At the r²SCAN level, RaBiO3 (Fm-3m) shows a magnetic moment of 0.00 μB per formula unit. At the r²SCAN level, RaRhO3 (P63/mmc) (remark: the magnetic order is undecided) shows a magnetic moment of 0.5 μB per formula unit. At the r²SCAN+rVV10 level, BiAsSe3 (R3m, no. 160) shows a magnetic moment of 0.00 μB per formula unit. At the r²SCAN level, Zr2Ag3F14 (P-1, no. 2) shows a magnetic moment of 0.00 μB per formula unit. At the r²SCAN level, Sn2NaRbO3 (R32, no. 155) shows a magnetic moment of 0.00 μB per formula unit. According to r²SCAN+rVV10, CaHg3Cd3O7HCl (Cm, no. 8) has a magnetic moment of 0.00 μB per formula unit. According to GGA-PBE, Y2K2H7 (R-3m, no. 166) has a magnetic moment of 0.00 μB per formula unit. According to r²SCAN, GaCa3N3 (P63/m, no. 176) has a magnetic moment of 0.00 μB per formula unit. According to r²SCAN, GaZn2Nb (P42/mmc, no. 131) has a magnetic moment of 0.00 μB per formula unit. At the r²SCAN+U+rVV10 level, PuMnI6 (P-31m, no. 162) shows a magnetic moment of 0.00 μB per formula unit. At the r²SCAN level, CaB2C6 (F222, no. 22) shows a magnetic moment of 0.00 μB per formula unit. According to r²SCAN+rVV10, L21 GaTaNi2 has a magnetic moment of 0.00 μB per formula unit. At the r²SCAN level, NaAs (P212121, no. 19) shows a magnetic moment of 0.00 μB per formula unit. At the r²SCAN level, CrAl4 (I4/m) shows a magnetic moment of 0.00 μB per formula unit. At the BEEF-vdW level, MnP-type iridium monosilicide (Pnma, no. 62) shows a magnetic moment of 0.00 μB per formula unit. According to HSE, Mn2F5 (P-1, no. 2) has a magnetic moment of 0.00 μB per formula unit.